compound  symmetry  case  functional  remark  result  expt.
trigonal TlGeSbI6  P312  -  DFT (PBEsol)  -  atomic volume 41.3 Å3/atom  -
hexagonal GaPtV  P-62m  -  MACE-MPA-0 (machine-learned potential)  -  arithmetic mean of the Voigt and Reuss shear moduli 55.54 GPa; Young's modulus (Voigt–Reuss–Hill average) 147.7 GPa; elastic constant C11 256.7 GPa; elastic constant C12 155.8 GPa; elastic constant C13 88.69 GPa; elastic constant C33 176.3 GPa  -
La4Mg3Ge  P4/mmm  -  r2SCAN meta-GGA  -  shortest La–La bond length 3.06 angstrom; nearest-neighbour La–Ge distance 3.21 angstrom; nearest-neighbour La–Mg distance 3.42 angstrom  -
hexagonal Al2Ag3Mg  P6_3/mmc  -  r2SCAN meta-GGA  -  Ag-4d N(E_F) per eV per Ag atom 0.052; Al-3p N(E_F) per eV per Al atom 0.39  -
ε-Cu3Sn  Cmcm  (130) surface, ending in half a plane of Cu2Sn2 over Cu3Sn, 4 Cu and Cu2Sn2  r2SCAN meta-GGA  -  perpendicular relaxation of the outermost copper atoms away from the slab's central plane -0.30 angstrom; perpendicular relaxation of the outermost tin atoms away from the slab's central plane 0.00 angstrom  -
tetragonal Ti4N2O5  I4cm  in the Zr4N2O5 lattice  MACE-MPA-0 (machine-learned potential)  without LO-TO splitting  highest-frequency Γ mode without LO–TO splitting 679 1/cm  -
hexagonal diamond Si  P63/mmc  +3% biaxial strain in the (10-10) plane  WC  -  strain energy per atom 22.83 meV/atom; avg. in-plane stress (+ = tension) 5.780 GPa  -
wolframite InTaO4  P2/c  -  G₀W₀@r2SCAN, before the exciton  -  computed E_g (G0W0, no excitonic correction) 5.71 eV  -
orthorhombic Pt3Rh3Co2  Pmmm  -  r2SCAN meta-GGA  -  net spin moment 0.83 μB/atom  -
rhombohedral Sb2Te2S  R-3m  -  HSE06 hybrid DFT  -  computed minimum vertical gap between the valence and conduction bands 0.50 eV; computed band gap with SOC 0.20 eV  -
CoBr2 in bilayer form  -  -  r2SCAN+rVV10  this method failed a lab check: normal stiffness  normal interface stiffness (K_nn) 44.3 GPa/nm  -
monoclinic La8Sb3As2S3  C2/m  -  HSE06 hybrid DFT  -  atomic volume 30.0 Å3/atom  -
alpha-AlLi5O4  -  Al-site Mg (Mg_Al), in the growth environment that most promotes this defect  r2SCAN with HSE06 band edges  further charges may be stable  defect formation enthalpy with the Fermi energy at midgap 0.27 eV  -
tetragonal Rh9CrMg2  P4/mmm  -  r2SCAN meta-GGA  -  shear modulus G 94.9 GPa; elastic modulus 247 GPa; Poisson's ratio (μ) 0.30; mass density 10.2 g/cm³; modulus of hydrostatic compression 208 GPa; A_U 0.93  -
C7H5NO4  P-1  -  r2SCAN+rVV10  -  electron effective mass 3.60 m₀  -
orthorhombic GaRbH3  Imm2  -  r2SCAN shifted to the HSE06 gap  -  E_onset (direct absorption, α = 1/μm) 4.36 eV; computed energy difference ΔE (absorption onset minus band gap) 0.32 eV; E_onset (direct absorption, α = 10/μm) 4.42 eV; α_direct at λ = 589 nm 0.00 per μm; theoretical maximum power conversion efficiency of a 0.5 μm thick solar cell from direct absorption 0.0 %  -
triclinic PdK2S8O26  P-1  -  HSE06 hybrid DFT  -  computed electronic band gap 3.81 eV  -
tetragonal Au7MgBa2  P-4m2  -  r2SCAN meta-GGA  -  spectral reflectance R(λ) at 450 nm 40 %; spectral reflectance R(λ) at 550 nm 55 %; spectral reflectance R(λ) at 633 nm 58 %; spectral reflectance R(λ) at 650 nm 59 %  -
rhombohedral Ga6PtHf  R-3m  -  DFT (PBEsol)  -  electronic DOS in a window of about ±0.4 eV centered on the Fermi energy 0.314 states/eV per atom  -
Mg2C3  Pnnm  -2.4% biaxial strain in the (001) plane  r2SCAN meta-GGA  -  strain energy per atom 9.215 meV/atom; avg. in-plane stress (+ = tension) -4.869 GPa  -
CaAl2As2O7  R32  holes  r2SCAN + spin-orbit coupling  The holes are so heavy that they may hop rather than move in bands, which the calculation assumes  thermoelectric power (TEP) at 600 K with doping of 1e+18 per cubic centimetre 868 μV K⁻¹; thermoelectric power (TEP) at 600 K with doping of 1e+19 per cubic centimetre 670 μV K⁻¹; thermoelectric power (TEP) at 600 K with doping of 1e+20 per cubic centimetre 471 μV K⁻¹; thermoelectric power (TEP) at 600 K with doping of 1e+21 per cubic centimetre 272 μV K⁻¹  -
CuZn2F8  C2/m  -  r2SCAN meta-GGA  metallic, and in good metals electrons carry most of the heat  Pugh ratio (K/G) 2.74; longitudinal wave velocity 4.96 km/s; transverse elastic wave velocity v_t 2.46 km/s; mean sound speed 2.76 km/s; Debye temperature T_D 367 K; minimum lattice thermal conductivity 1.1 W/(m K)  -
orthorhombic Rh2RuTa3  Imma  -  r2SCAN meta-GGA  -  interband contribution to ε_2 at 3 eV 24; interband contribution to ε_2 at 5 eV 13  -
rock-salt CaSe  Fm-3m  -  vdW-DF2  -  formation energy -2.17 eV/atom  formation enthalpy = -88 kcal/mol (298 K)